DFT results

When chalcopyrite MgSiAs2 is calculated with r2SCAN with spin-orbit coupling, the CBM spin splitting (r2SCAN) is 0.000 meV, the linear spin-splitting coefficient at the conduction band minimum (r2SCAN) is 0.01 eV Å, the Rashba-like share of the spin pattern at the bottom of the conduction band (r2SCAN meta-GGA) is 0.00 % and the valley splitting energy at the top of the valence band with the r2SCAN meta-GGA is 0.000 meV.